Calculated properties

## CrFe4Pd [F-43m]
r²SCAN results
states at the Fermi level: 0.53 per eV per atom

## amorphous Ca50Si50 oxide
r2SCAN+rVV10 results
remark: a learned potential made the glass
electronic dielectric constant: 2.69
static dielectric constant: 8.56